DFT results

With MACE-MPA-0 (machine-learned potential), we obtain for ScCoPdIn (F-43m) a wavenumber of the lowest-lying optical phonon at the Brillouin zone centre (negative if imaginary) of 131.3 1/cm.

With HSE06, we obtain for ScRhNiIn (F-43m) a wavenumber of the lowest-lying optical phonon at the Brillouin zone centre (negative if imaginary) of 127.7 1/cm.

With HSE06, we obtain for Ti2HfRh3 (P4/mmm) a wavenumber of the lowest-lying optical phonon at the Brillouin zone centre (negative if imaginary) of 72.88 1/cm.

Calculations on As₂BaPt (Cmcm) with PBEsol yield a wavenumber of the lowest-lying optical phonon at the Brillouin zone centre (negative if imaginary) of 64.92 1/cm.

With PBEsol, we obtain for CdTl2SiSe4 (I-42m) a wavenumber of the lowest-lying optical phonon at the Brillouin zone centre (negative if imaginary) of 25.70 1/cm.

With r2SCAN+D3(BJ), we obtain for Al₂N (R-3m) a wavenumber of the lowest-lying optical phonon at the Brillouin zone centre (negative if imaginary) of 106.3 1/cm.

With r2SCAN, we obtain for wurtzite boron arsenide (P6₃mc) ((10-10) plane strained biaxially by +1%) a wavenumber of the lowest-lying optical phonon at the Brillouin zone centre (negative if imaginary) of 139.3 1/cm, a directionally averaged lattice thermal conductivity κ_L at room temperature of 1005 W/m·K, a κ_lat ⊥ c at room temperature of 1095 W/m·K, a c-axis lattice thermal conductivity at room temperature of 826.5 W/m·K and a directionally averaged lattice thermal conductivity at room temperature without isotope scattering of 1156 W/m·K. In experiments on unstrained BAs (zincblende, F-43m), the thermal conductivity is 11.4 W/(cm K), the thermal conductivity is 1180 W/(m K) (single crystal, 298 K, isotopically pure 11B, highest of many spots, time-domain thermoreflectance) and the thermal conductivity is 1200 W/(m K) (single crystal, two-step CVT growth).

Calculations on Cd4SnSiO8 (I-4) with r2SCAN+D3(BJ)-ATM yield a wavenumber of the lowest-lying optical phonon at the Brillouin zone centre (negative if imaginary) of 45.70 1/cm, a relative permittivity ε_r (electronic contribution, averaged over directions) of 3.841 and a directionally averaged long-wavelength refractive index of 1.960.